Q: What does DFT (r2SCAN) give for ScNiSb2 (P4/nmm)?
A: The energy above hull is 159 meV/atom, the cohesive energy is 4.02 eV/atom, the states at Fermi level is 0.59 per eV per atom, the unenhanced Sommerfeld coefficient is 5.56 mJ/(mol K²), the density is 7.08 g/cm³ and the formation energy with spin-orbit coupling is -0.579 eV/atom.

Q: What does DFT (r2SCAN) give for orthorhombic NiAl3 (Cmcm, orthorhombic)?
A: The energy above hull is 47 meV/atom, the cohesive energy is 4.22 eV/atom, the states at Fermi level is 0.29 per eV per atom, the unenhanced Sommerfeld coefficient is 2.76 mJ/(mol K²) and the density is 4.02 g/cm³.
When NiAl3 (Pnma) is measured, the density is 3.957 g/cm³ (X-ray).

Q: What does DFT (r2SCAN) give for tetragonal La2NiIn (P4/mmm, tetragonal)?
A: The energy above hull is 85 meV/atom, the cohesive energy is 4.12 eV/atom, the states at Fermi level is 0.68 per eV per atom, the unenhanced Sommerfeld coefficient is 6.44 mJ/(mol K²) and the density is 7.13 g/cm³.

Q: What does DFT (r2SCAN) give for monoclinic Pd12Ag5Au (C2/m, monoclinic)?
A: The energy above hull is 19 meV/atom, the cohesive energy is 3.76 eV/atom, the states at Fermi level is 0.98 per eV per atom, the unenhanced Sommerfeld coefficient is 41.6 mJ/(mol K²), the density is 11.86 g/cm³ and the formation energy with spin-orbit coupling is -0.040 eV/atom.

Task: estimate the DFT (r2SCAN) result for tetragonal ZrFeRu2C (P4/mmm, tetragonal).
Answer: energy above hull 127 meV/atom, cohesive energy 6.39 eV/atom, states at Fermi level 0.24 per eV per atom, unenhanced Sommerfeld coefficient 2.85 mJ/(mol K²) and density 9.21 g/cm³

Q: What does r²SCAN+rVV10 give for 3R-Ta2CS2 (R-3m)?
A: The energy above hull is 15 meV/atom, the cohesive energy is 7.19 eV/atom, the states at Fermi level is 0.27 per eV per atom, the unenhanced Sommerfeld coefficient is 3.20 mJ/(mol K²), the density is 9.12 g/cm³ and the formation energy with spin-orbit coupling is -1.075 eV/atom.

Q: What does DFT (r2SCAN) give for monoclinic Cr3NiAs4 (P2/m, monoclinic)?
A: The energy above hull is 35 meV/atom, the cohesive energy is 3.67 eV/atom, the states at Fermi level is 0.26 per eV per atom, the unenhanced Sommerfeld coefficient is 4.88 mJ/(mol K²) and the density is 6.60 g/cm³.

Task: estimate the r²SCAN+rVV10 result for rhombohedral BiInSe2 (R-3m, rhombohedral).
Answer: energy above hull 90 meV/atom, cohesive energy 3.08 eV/atom, states at Fermi level 0.03 per eV per atom, unenhanced Sommerfeld coefficient 0.24 mJ/(mol K²), density 7.13 g/cm³ and formation energy with spin-orbit coupling -0.392 eV/atom

Q: What does DFT (r2SCAN) give for orthorhombic Mg3Pd2Al9 (Immm, orthorhombic)?
A: The energy above hull is 88 meV/atom, the cohesive energy is 3.51 eV/atom, the states at Fermi level is 0.28 per eV per atom, the unenhanced Sommerfeld coefficient is 9.1 mJ/(mol K²) and the density is 3.61 g/cm³.

Q: What does DFT (r2SCAN) give for rhombohedral CaAg2Au4Ga (R-3m, rhombohedral)?
A: The energy above hull is 118 meV/atom, the cohesive energy is 3.33 eV/atom, the states at Fermi level is 0.25 per eV per atom, the unenhanced Sommerfeld coefficient is 4.72 mJ/(mol K²), the density is 12.45 g/cm³ and the formation energy with spin-orbit coupling is -0.288 eV/atom.

Task: estimate the DFT (r2SCAN) result for MnRh4AgGa2 (P4/mmm).
Answer: energy above hull 104 meV/atom, cohesive energy 4.63 eV/atom, states at Fermi level 0.56 per eV per atom, unenhanced Sommerfeld coefficient 10.56 mJ/(mol K²) and density 10.53 g/cm³

Q: What does DFT (r2SCAN) give for HfGaSi (Cmcm)?
A: The energy above hull is 42 meV/atom, the cohesive energy is 5.15 eV/atom, the states at Fermi level is 0.36 per eV per atom, the unenhanced Sommerfeld coefficient is 2.55 mJ/(mol K²), the density is 9.07 g/cm³ and the formation energy with spin-orbit coupling is -0.530 eV/atom.

Q: What does DFT (r2SCAN) give for hexagonal W2Mn3Si (P6_3/mmc, hexagonal)?
A: The energy above hull is 48 meV/atom, the cohesive energy is 5.19 eV/atom, the states at Fermi level is 0.45 per eV per atom, the unenhanced Sommerfeld coefficient is 6.42 mJ/(mol K²), the density is 12.23 g/cm³ and the formation energy with spin-orbit coupling is -0.133 eV/atom.

Q: What does DFT (r2SCAN) give for hexagonal ZrPdGa (P-6m2, hexagonal)?
A: The energy above hull is 60 meV/atom, the cohesive energy is 4.96 eV/atom, the states at Fermi level is 0.63 per eV per atom, the unenhanced Sommerfeld coefficient is 4.44 mJ/(mol K²) and the density is 8.52 g/cm³.

Q: What does DFT (r2SCAN) give for monoclinic La5RuIr2 (Cm, monoclinic)?
A: The energy above hull is 33 meV/atom, the cohesive energy is 5.58 eV/atom, the states at Fermi level is 0.50 per eV per atom, the unenhanced Sommerfeld coefficient is 9.44 mJ/(mol K²), the density is 7.77 g/cm³ and the formation energy with spin-orbit coupling is -0.524 eV/atom.

Task: estimate the DFT (r2SCAN) result for monoclinic CaMgZn11 (C2/m, monoclinic).
Answer: energy above hull 82 meV/atom, cohesive energy 1.66 eV/atom, states at Fermi level 0.27 per eV per atom, unenhanced Sommerfeld coefficient 8.3 mJ/(mol K²) and density 6.28 g/cm³

Q: What does r²SCAN+U give for monoclinic Ba3Fe2ScO8 (P2/c, monoclinic)?
A: The energy above hull is 59 meV/atom, the states at Fermi level is 0.34 per eV per atom, the unenhanced Sommerfeld coefficient is 11.2 mJ/(mol K²) and the density is 5.27 g/cm³.

Task: estimate the DFT (r2SCAN) result for MoPd12In3 (P4/mmm).
Answer: energy above hull 15 meV/atom, cohesive energy 4.26 eV/atom, states at Fermi level 0.45 per eV per atom, unenhanced Sommerfeld coefficient 17.1 mJ/(mol K²) and density 11.36 g/cm³

Q: What does DFT (r2SCAN) give for tetragonal YIrIn4Ga (P4/mmm, tetragonal)?
A: The energy above hull is 58 meV/atom, the cohesive energy is 3.84 eV/atom, the states at Fermi level is 0.32 per eV per atom, the unenhanced Sommerfeld coefficient is 5.25 mJ/(mol K²), the density is 8.71 g/cm³ and the formation energy with spin-orbit coupling is -0.460 eV/atom.

Q: What does DFT (r2SCAN) give for tetragonal LaNi2B2C (I4/mmm, tetragonal)?
A: The energy above hull is 3 meV/atom, the cohesive energy is 6.01 eV/atom, the states at Fermi level is 0.36 per eV per atom, the unenhanced Sommerfeld coefficient is 5.04 mJ/(mol K²) and the density is 6.90 g/cm³.

Task: estimate the DFT (r2SCAN) result for orthorhombic Rh5ZnB2 (Immm, orthorhombic).
Answer: energy above hull 28 meV/atom, cohesive energy 5.46 eV/atom, states at Fermi level 0.68 per eV per atom, unenhanced Sommerfeld coefficient 12.80 mJ/(mol K²) and density 10.29 g/cm³

Task: estimate the DFT (r2SCAN) result for monoclinic Sc6AgGa3 (P2_1/m, monoclinic).
Answer: energy above hull 91 meV/atom, cohesive energy 4.00 eV/atom, states at Fermi level 0.70 per eV per atom, unenhanced Sommerfeld coefficient 16.5 mJ/(mol K²) and density 4.85 g/cm³

Q: What does DFT (r2SCAN) give for V3Mo2Au (P4/mmm)?
A: The energy above hull is 47 meV/atom, the cohesive energy is 4.87 eV/atom, the states at Fermi level is 0.62 per eV per atom, the unenhanced Sommerfeld coefficient is 8.76 mJ/(mol K²), the density is 10.09 g/cm³ and the formation energy with spin-orbit coupling is -0.102 eV/atom.

Task: estimate the DFT (r2SCAN) result for TmAl3 (Pm-3m).
Answer: energy above hull 0.0 meV/atom, states at Fermi level 0.28 per eV per atom, unenhanced Sommerfeld coefficient 2.64 mJ/(mol K²) and density 5.62 g/cm³
Measurements on it find a density of 5.598 g/cm³ (X-ray density).